Within r2SCAN+rVV10, C3H16F7N [P63] is found to have a m_h* (∥ c) of 3.2 m_0.

Fe2Pt3Ag [P4/mmm] was studied in r2SCAN, where its absolute local spin moment on Fe including SOC equals 3.31 Bohr magnetons and its total spin magnetization with SOC equals 7.37 μB per formula unit.

Within r2SCAN, TlAc2OsO8 [P-1] is found to have an absolute local spin moment on Os including SOC of 0.34 Bohr magnetons.

Hf3C2O [C2/m] was studied in PBEsol, where its magnetic moment equals 0.00 Bohr magnetons per atom.

Within r2SCAN with HSE06 band edges, the Fe_{Sb} defect in LaPdSbO6 [P312] is found to have a zero-phonon line energy E_ZPL for capture of a hole by the defect with charge -1 of 2.33 eV, a relaxation energy for hole capture in charge state -1 of 0.45 eV, a mean phonon energy of the q → q + 1 hole-capture transition with q = -1 of 56 meV, a lower limit of the Huang-Rhys parameter for hole capture at q = -1 of 8.0 and a photoluminescence peak energy for radiative recombination of a valence-band hole with the defect in charge state -1 of 1.89 eV.

I-42d CuInTe2(001) on P63/mmc MoTe2(0001) was studied in r2SCAN+rVV10 with HSE06 band edges, where its ΔE_v (CuInTe2 relative to MoTe2) equals -0.401 eV and its ΔE_c (CuInTe2 relative to MoTe2) equals -0.778 eV.

Within r2SCAN, SrZn2AlSi [Imm2] is found to have a single-crystal elastic constant C11 of 132 GPa, a single-crystal elastic constant C12 of 36.7 GPa, a single-crystal elastic constant C13 of 38.2 GPa, a single-crystal elastic constant C22 of 119 GPa, a single-crystal elastic constant C23 of 31.4 GPa and a single-crystal elastic constant C33 of 142 GPa.

Within r2SCAN+rVV10, Rb2PdP2 [Cmcm] (temperature: 300 K) is found to have a cutoff frequency for 50% of the phonon heat transport of 37 cm⁻¹ and a cutoff frequency for 90% of the phonon heat transport of 117 cm⁻¹.

ScZr5 [Amm2] was studied in r2SCAN, where its elastic shear modulus equals 43.8 GPa, its modulus of elasticity in tension equals 113 GPa, its Poisson's ratio equals 0.28, its density ρ equals 5.88 g cm⁻³, its bulk modulus of elasticity equals 87.3 GPa and its elastic anisotropy (universal index) equals 0.09.

RbTl2RuF8 [P2/m] was studied in r2SCAN, where its formation enthalpy equals -2.17 eV per atom.

Within r2SCAN, Eu2MgSi2O7 [P-421m] is found to have an elastic shear modulus of 46.6 GPa, a modulus of elasticity in tension of 120 GPa, a Poisson's ratio of 0.29, a density ρ of 5.00 g cm⁻³, a bulk modulus of elasticity of 95.6 GPa and an elastic anisotropy (universal index) of 0.05.

Dy6IrO12 [R-3] was studied in r2SCAN, where its formation enthalpy equals -3.29 eV per atom.

Within r2SCAN+rVV10, against HSE06's band edges, the Ge_{i} defect in lead sulfide [Cmcm] is found to have an E_C − E_D of 0.19 eV and a min(E_T − E_V, E_C − E_T) for the deepest defect level of 0.73 eV.

La3CoAl3Sn2 [P-62m] was studied in r2SCAN, where its average volume per atom equals 24.6 Å³ per atom.

the CaZrGeO5 (100) surface [P-1] (terminated by GeO over O, from the bulk band edges) was studied in HSE06, where its surface ionization energy equals 9.78 eV.

the β-Al1.25Ga0.75O3/β-Ga2O3 heterojunction, strained to β-Al0.75Ga1.25O3 (−201) was studied in a dielectric-dependent hybrid with spin–orbit coupling (remark: this method failed a lab check: barrier for holes), where its ΔE_v (β-Al1.25Ga0.75O3 relative to β-Ga2O3) equals -0.287 eV.